formula & space group & functional & remark & result \\
\hline
C$_2$GeSi & #156 & PET-OMAD-S (machine-learned potential) & - & unit cell volume 88.88 Å³; number of formula units Z 2 \\
Pr3SmPd2Sn2O14 & Pmm2 & r2SCAN & - & unit cell volume (Z = 2) 582.6 Å³; volume per atom 13.24 Å³ \\
O$_3$PdZr & #123 & r2SCAN & - & unit cell volume (Z = 2) 147.2 Å³ \\
Ge$_2$LuNi & #71 & r2SCAN & - & unit cell volume 539.5 Å³; number of formula units Z 8; volume per atom 16.86 Å³ \\
Pb15CuZr16O48 & P1 & r2SCAN & - & unit cell volume (Z = 1) 1168 Å³ \\
RbVCl6 & C2/m & PET-OMat-S (machine-learned potential) & doubtful: it relaxed to a cell whose proportions differ from the given one's by over 8% & unit cell volume 515.7 Å³; number of atoms in the cell 16; volume per atom 32.23 Å³ \\
Co$_3$CuNi & #8 & r2SCAN & - & unit cell volume 108.7 Å³; number of atoms in the cell 10 \\
Mo$_3$NbSe$_2$Te$_6$ & #156 & rev-vdW-DF2 & - & unit cell volume (12 atoms) 295.8 Å³ \\
GeHfO$_8$SiZr & #82 & PBEsol & - & unit cell volume 241.4 Å³; number of formula units Z 2 \\
Co3RhS6 & R-3 & r2SCAN & - & unit cell volume (hexagonal axes, Z = 3) 465.9 Å³; volume per atom 15.53 Å³ \\
SSe$_3$Sn$_4$ & #166 & PBEsol & - & unit cell volume (hexagonal axes) 614.7 Å³; number of atoms in the cell 24; volume per atom 25.61 Å³ \\
BiHfPd & #189 & PET-OMat-S (machine-learned potential) & - & unit cell volume (9 atoms) 191.4 Å³ \\
K$_2$O$_2$Pd & #36 & r2SCAN+D3(BJ)-ATM & - & unit cell volume 325.3 Å³; number of formula units Z 4 \\
InGaTeS & Ima2 & optB88-vdW & - & unit cell volume 441.9 Å³; number of formula units Z 4 \\
Au$_4$GaNi & #65 & MACE-MPA-0 (machine-learned potential) & - & unit cell volume 196.2 Å³; number of atoms in the cell 12; volume per atom 16.35 Å³ \\
O$_2$Ti & #62 & Buckingham (force field) & - & unit cell volume (12 atoms) 205.3 Å³ \\